Computed values

| crystal | space group | functional | result |
|---|---|---|---|
| Ta₄Nb₂AsPC₄ | Cm | PBEsol | unit cell volume (Z = 2) 333.3 Å³ |
| Ti₂Si₃C₅ | P3m1 | PBEsol | unit cell volume 113.3 Å³; number of atoms in the cell 10; volume per atom 11.33 Å³ |
| WC-type niobium(III) nitride | P-6m2 | PBEsol | unit cell volume (Z = 1) 21.28 Å³ |
| YLu₃Al₄ | Im-3m | r2SCAN | unit cell volume 349.3 Å³; number of formula units Z 2 |